Simulation summary

Calculations on MoThB4 (Cmmm) with DFT-r2SCAN yield a shear modulus of 193 GPa, a Young's modulus E of 451 GPa, a Poisson's ratio of 0.17, a calculated density of 9.02 g/cm3, a bulk modulus under hydrostatic loading of 226 GPa and a universal anisotropy factor A_U of 0.11. Measurements on it find a density of 9.05 g/cm³ (X-ray density, X-ray diffraction).
With r2SCAN+rVV10, we obtain for SrH4P2O8 (P1) an electron effective mass at 15° from the c axis of 0.50 m0, an effective electron mass at 22° to the [1−10] direction of 0.51 m0 and an effective electron mass at 25° to the [110] direction of 0.53 m0.
Calculations on CuPdSr2N (P4/mmm) with DFT-r2SCAN yield a computed band gap of 0.00 eV.
Calculations on P63/mcm Ta5N6(10-10) on I41/a CaMoO4(001) with r2SCAN+rVV10 (remark: this method failed a lab check: work of separation) yield an ideal work of separation (W_sep) of 2.64 J m⁻².
Calculations on NaAl2O6P (C2/c) with DFT-r2SCAN yield an average Bader volume of Na of 8.7 Å^3, an average Bader volume of Al of 3.4 Å^3, an average Bader volume of P of 2.7 Å^3 and an average Bader volume of O of 16.2 Å^3.
Calculations on RhZr3Hf2 (Cmmm) with DFT-r2SCAN yield a shear modulus of 47.5 GPa, a Young's modulus E of 125 GPa, a Poisson's ratio of 0.31, a calculated density of 9.68 g/cm3, a bulk modulus under hydrostatic loading of 111 GPa and a universal anisotropy factor A_U of 0.19.
With DFT-r2SCAN, we obtain for Sn12AgCa3 (P4/mmm) an imaginary part of the interband dielectric function at 0.5 eV of 239, an imaginary part of the interband dielectric function at 0.75 eV of 152, an imaginary part of the interband dielectric function at 1 eV of 80, an imaginary part of the interband dielectric function at 1.25 eV of 51, an imaginary part of the interband dielectric function at 1.5 eV of 36 and an imaginary part of the interband dielectric function at 2 eV of 17.
Calculations on P63/mmc PtSb(10-10) on I41/amd YSi2(001) with r2SCAN+rVV10 yield an ideal work of separation (W_sep) of 1.44 J m⁻², a shortest nearest-neighbor distance across the interface of 2.38 Å and a work function difference (PtSb minus YSi2) of 0.14 eV.
Calculations on AmCm3(PO4)4 (Cm) with DFT-HSE06 yield a computed band gap of 3.56 eV.
With HSE06 + spin-orbit coupling, we obtain for holes in ZnPo (F-43m) a Seebeck coefficient at 600 K and a carrier concentration of 1e+18 cm⁻³ of -49 uV/K, a Seebeck coefficient at 600 K and a carrier concentration of 1e+19 cm⁻³ of 106 uV/K and a Seebeck coefficient at 600 K and a carrier concentration of 1e+20 cm⁻³ of 129 uV/K.
Calculations on ordered Cd0.5Zn0.5Se (I-42d) with r2SCAN+rVV10 yield a vibrational contribution to the free energy at 50 K of 25 meV/atom, a vibrational contribution to the free energy at 100 K of 19 meV/atom, a vibrational contribution to the free energy at 200 K of -6 meV/atom, a vibrational contribution to the free energy at 298 K of -41 meV/atom, a vibrational contribution to the free energy at 600 K of -194 meV/atom and a vibrational contribution to the free energy at 1000 K of -457 meV/atom.
Calculations on Cd3Sr4Li2P6 (Cmcm) with DFT-r2SCAN yield an energy separation between the two highest valence bands of 0.00 eV.
With r2SCAN+rVV10, we obtain for Fm-3m GeTe(100) on Fm-3m PbS(100) an ideal work of separation (W_sep) of 0.586 J m⁻² and a shortest nearest-neighbor distance across the interface of 2.71 Å.
Calculations on ScZr3N4 (Pm-3m) with DFT-r2SCAN yield a bulk resistivity at room temperature of 13.0 μΩ cm.
With r2SCAN and r2SCAN+rVV10, we obtain for La2BaSe4 (I-42d) (remark: signs depend on the cell's orientation) a r41^el of -0.54 pm/V and a r63^el of -0.52 pm/V.
With r2SCAN+U, we obtain for LaCr4Am3O12 (Pm) a size of the spin moment per chromium atom with spin-orbit interaction included of 2.36 μ_B, a size of the spin moment per americium atom with spin-orbit interaction included of 5.27 μ_B and a net spin moment with SOC of 17.49 μB per formula unit.